First-principles data

Calculations on a sheet of Sb3AsSe6 in P21/m (2 layers) with vdW-DF2 yield an electron effective mass m* of 0.22 m_e.
Calculations on Rb$_2$MoBrCl$_6$ in #1 with r2SCAN+U+rVV10 yield an electron effective mass m* of 14.00 m_e.